Simulation summary

When AuCuSi (Fmmm, No. 69) is calculated with r2SCAN meta-GGA, the Re(ε) at 633 nm is -0.82 and the dielectric loss factor ε″ at 633 nm wavelength is 29.
When the Al_{C} defect in diamond (carbon) is calculated with HSE06 hybrid DFT, the ZPL energy for electron capture by the 0 charge state is 4.32 eV and the average vibrational quantum for electron capture by a centre of charge 0 is 146 meV.
We ran HSE06 hybrid DFT on Au4HfPd4 (I4/mmm, No. 139) and found that its computed band gap is 0.0 eV.
We ran r2SCAN meta-GGA on Zn3GeTe2F6 (C2) and found that its elastic stiffness C44 is 30.7 GPa, its elastic stiffness C55 is 20.8 GPa, its elastic stiffness C66 is 21.4 GPa, its elastic stiffness C15 is 17.3 GPa, its elastic stiffness C25 is 3.0 GPa and its elastic stiffness C35 is 5.0 GPa.
We ran DFT-LDA on HfReSe3Te (P3m1, No. 156) and found that its DOS near EF (about ±0.2 eV) is 0.742 states/eV per atom, its spin polarisation near the Fermi level is 22.60 % and its largest atomic spin magnetic moment is 0.626 μB.
We ran r2SCAN meta-GGA on Am2N4U (Pbam, No. 55) and found that its resistivity–mean free path product along the worst axis is 55.8 ×10⁻¹⁶ Ω m² and its degree of transport spin polarisation is 100 %.
When a film of Sr3SnO (100) on Mo3Te4 (10-11) is calculated with r2SCAN+rVV10, the work of separation W_sep is 1.75 J/m2, the shortest film–substrate distance is 3.11 Å and the Φ(film) − Φ(substrate) is -2.09 eV.
We ran r2SCAN meta-GGA on CaAgO2 (Pmma) and found that its Drude plasma energy ħΩ_p is 3.66 eV, its rms Fermi velocity ⟨v_F²⟩^(1/2) is 5.58 ×10⁵ m/s, its interconnect figure of merit ρλ is 21.0 ×10⁻¹⁶ Ω m², its minimum plasma frequency is 1.29 eV, its maximum plasma energy ħω_p is 5.98 eV and its product of bulk resistivity and mean free path (ρ0λ) along the optimal axis is 8.14 ×10⁻¹⁶ Ω m².
When CaPS4 (P-1, No. 2) is calculated with r2SCAN+rVV10, the elastic stiffness C44 is 18.6 GPa, the elastic stiffness C55 is 9.4 GPa, the elastic stiffness C66 is 8.5 GPa, the elastic stiffness C14 is 0.7 GPa, the elastic stiffness C15 is -5.6 GPa and the elastic stiffness C16 is 4.3 GPa.
We ran r2SCAN and PBEsol+U on S8TlV5 (Cm, No. 8) (remark: signs depend on the cell's orientation) and found that its piezo coefficient d31 is 1.2 pC/N, its piezo coefficient d32 is 0.3 pC/N, its piezo coefficient d33 is -1.0 pC/N and its piezo coefficient d35 is -3.4 pC/N.
When AsIn6P4Sb (P3m1, No. 156) is calculated with DFT (PBEsol), the B0 is 59 GPa.
We ran r2SCAN meta-GGA on Cu2RuGa (P4/mmm) and found that its B0 is 181 GPa.
When K5SnP3 (P21/c) is calculated with r2SCAN+rVV10, the B0 is 22 GPa.
We ran r2SCAN meta-GGA on AgAlSr (C2/m, No. 12) and found that its formation energy per atom is -0.3 eV per atom.
When CuFeNi5 (Imm2, No. 44) is calculated with PBEsol+DMFT, the computed band gap is 0.0 eV.
When Mn3CuAl4 (Pmmm) is calculated with DFT-LDA, the DOS near EF (about ±0.2 eV) is 0.857 states/eV per atom, the spin polarisation near the Fermi level is -53.69 % and the largest atomic spin magnetic moment is 1.766 μB.
We ran r2SCAN+rVV10 on Pnma GeS(001) on P63/mmc SrIn2P2(0001) and found that its work of separation W_sep is 0.93 J/m2, its shortest film–substrate distance is 2.53 Å and its interface dipole barrier is -0.08 eV.
When GeIrSr2 (R3m, No. 160) is calculated with LAK (remark: doubtful: it includes the strain energy of another functional's geometry), the formation energy per atom is -0.6 eV per atom.
We ran r2SCAN with HSE06 band edges on a crystalline VYN2 electrode on amorphous HfSiO4, interfacial oxygen 2 nm⁻² (remark: a learned potential made the glass; doubtful) and found that its φBp is 4.97 eV.
When BaSeSr3Te3 (Amm2, No. 38) (+2% biaxial strain in the (010) plane) is calculated with mTASK, the computed band gap is 3.6 eV.
We ran r2SCAN with spin–orbit coupling on LiMoS2 (P-1, No. 2) (remark: The undoped crystal's own electrons and holes change the coefficient by 10 μV/K or more up to 10¹⁹ per cm³ at 900 K, and the second set's often at heavier doping and lower temperature too. Those values hang on the gap, and on giving electrons and holes the same relaxation time. r2SCAN usually makes a gap too narrow. HSE06 gives these bands a gap of 1.59 eV) and found that its Seebeck coefficient at zero doping and T = 600 K is -553 μV/K and its Seebeck coefficient at zero doping and T = 900 K is -300 μV/K.
We ran MACE-MPA-0 (machine-learned potential) on Fe7HfZr (Cm, No. 8) and found that its atomic volume is 14 A^3/atom.
We ran r2SCAN meta-GGA on Ca2CuF6 (Cmce, No. 64) and found that its Ca rms displacement from equilibrium along a, ⟨u_a²⟩^(1/2), at 298 K is 0.083 Å, its Ca rms displacement from equilibrium along b, ⟨u_b²⟩^(1/2), at 298 K is 0.081 Å, its rms vibrational amplitude of calcium in the c direction at 298 K is 0.081 Å, its Cu rms displacement from equilibrium along a, ⟨u_a²⟩^(1/2), at 298 K is 0.076 Å, its Cu rms displacement from equilibrium along b, ⟨u_b²⟩^(1/2), at 298 K is 0.094 Å and its rms vibrational amplitude of copper in the c direction at 298 K is 0.094 Å.
We ran r2SCAN meta-GGA on NbFeP (Pnma) and found that its elastic stiffness C11 is 459 GPa, its elastic stiffness C12 is 184 GPa, its elastic stiffness C13 is 153 GPa, its elastic stiffness C22 is 423 GPa, its elastic stiffness C23 is 193 GPa and its elastic stiffness C33 is 448 GPa.
We ran HSE06 hybrid DFT on Mo2O6V (P4_2/mnm, No. 136) and found that its size of the largest magnetic moment inside any vanadium atomic sphere is 1.15 μB and its size of the largest magnetic moment inside any molybdenum atomic sphere is 1.07 μB.
When the neutral V_{Al} defect (site 2 of 2) in Al2As5Ga4P (Pm, No. 6) (24-atom cell) is calculated with DFT (PBEsol), the average outward relaxation of the first-neighbor shell around the defect is -0.293 Å and the largest host-atom relaxation distance is 0.407 Å.
When AuBa6In2 (P2_1/c, No. 14) is calculated with r2SCAN meta-GGA, the N(EF) with SOC is 0.80 per eV per atom.
We ran r2SCAN meta-GGA on MgMn3Ni3Y5 (Imm2, No. 44) (on the lattice of MgSc5Mn3Ni3) and found that its DOS near EF (about ±0.4 eV) is 0.791 states/eV per atom, its spin polarisation near the Fermi level is -40.28 % and its largest atomic spin magnetic moment is 3.429 μB.
When GaNi2Sc4Zn (R-3m, No. 166) is calculated with r2SCAN meta-GGA, the CIE L* is 68, the CIE 1976 a* coordinate is 0.00, the b* is -12 and the C* is 12.
When Fe4Rh (R-3m, No. 166) is calculated with r2SCAN with spin–orbit coupling, the magnetocrystalline anisotropy energy is -0.018 meV per magnetic atom and the spin magnetization is 2.30 T. Experimentally, Fe0.8Rh0.2 (alloy) has a saturation moment per atom of 2.42 μB.
We ran r2SCAN meta-GGA on Al8Rh2Ti (Immm, No. 71) and found that its mean net atomic charge of Ti from Bader analysis is 0.79 e, its mean net atomic charge of Rh from Bader analysis is -3.94 e and its mean net atomic charge of Al from Bader analysis is 0.89 e.
When the (100) surface of SrPt2 (Fd-3m) (ending in half a plane of Sr over 2 Pt) is calculated with r2SCAN meta-GGA, the mean tensile surface stress (τ11 + τ22)/2 is 1.4 N/m.